First-principles data

trigonal Zr3VC2P2 (P-3m1, No. 164); DFT (PBEsol); unit cell volume 226.3 Å³; number of atoms in the cell 16; volume per atom 14.15 Å³
orthorhombic rubidium beryllium phosphate (Pna21, No. 33); PBE0; cell volume V 374.4 Å³; number of atoms in the cell 28